Calculated properties

| compound | space group | functional | volume dependence of the magnetic moment, ∂ln m/∂ln V | bulk modulus under hydrostatic loading [GPa] |
|---|---|---|---|---|
| rhombohedral Ba1 Gd1 O2 | #166 | DFT-r2SCAN | 0.12 | 104 |
| tetragonal Al2 Co3 Mo1 | #123 | DFT-r2SCAN | 3.49 | 169 |
| orthorhombic Co1 Ir1 O4 | #65 | r2SCAN+U | 0.53 | 174 |
| tetragonal Ir2 La5 Sb1 | #140 | DFT-r2SCAN | 3.71 | 54.1 |
| rhombohedral C2 Zr3 | #166 | DFT-r2SCAN | 0.02 | 141 |
| rhombohedral Ni3 Se8 | #148 | DFT-r2SCAN | 1.09 | 62.0 |
| Ni5Ge | Cmme | DFT-r2SCAN | 2.30 | 209 |
| Hf3ZrV8 | P3m1 | DFT-r2SCAN | 4.02 | 113 |
| tetragonal La1 Sr1 Zn2 | #123 | DFT-r2SCAN | 1.21 | 36.7 |
| rhombohedral B1 Se3 V1 | #148 | r2SCAN+rVV10 | 0.70 | 39.2 |
| tetragonal Cu1 Ni3 | #139 | DFT-r2SCAN | 0.94 | 205 |
| MnPt5Ga | P4/mmm | DFT-r2SCAN | 0.32 | 195 |
| orthorhombic Al8 Cr1 Ir2 | #71 | DFT-r2SCAN | 6.12 | 145 |
| monoclinic Mn1 Rh4 Zn5 | #12 | DFT-r2SCAN | 0.45 | 170 |
| tetragonal Al1 Cr4 Nb5 | #123 | DFT-r2SCAN | 4.37 | 179 |
| CaLaCu2O5 | P4/mmm | DFT-r2SCAN | 0.88 | 141 |
| monoclinic Au2 Pd1 Sc8 | #12 | DFT-r2SCAN | 0.11 | 80.6 |
| orthorhombic Mn2 Nb1 O8 Zr1 | #65 | r2SCAN+U | 0.62 | 193 |
| Fe4PtAl5 | P4/mmm | DFT-r2SCAN | 2.61 | 119 |
| trigonal Hf1 Ni2 P2 | #164 | DFT-r2SCAN | 2.58 | 174 |
| monoclinic Mn9 Nb2 Y1 | #12 | DFT-r2SCAN | 1.21 | 80.8 |
| cubic Co1 In1 Y4 | #216 | DFT-r2SCAN | 5.52 | 53.4 |
| Pd2O2F3 | C2/c | DFT-r2SCAN | 0.23 | 116 |
| hexagonal La6 Pd1 Sb2 | #189 | r2SCAN+rVV10 | 3.51 | 47.6 |